La3Si6N11 in P4bm, site: La1 by an estimate of Ce³⁺'s light (r2SCAN+U ΔSCF and a learned potential's force constants) => estimated Ce³⁺ Stokes shift 0.39 eV, est. emission FWHM per band (Ce³⁺ doublet, 300 K) 265 meV